Crystal & Space group & Functional & Result \\
\hline
Br4 I2 U1 & P-1 & r2SCAN+rVV10 & energy above hull 99 meV/atom; cohesive energy 3.17 eV/atom; density 5.19 g/cm³; formation energy with spin-orbit coupling -1.089 eV/atom \\
RuNbO$_5$ (ruthenium niobium oxide) & C2 & r2SCAN+rVV10 & formation energy -1.96 eV per atom \\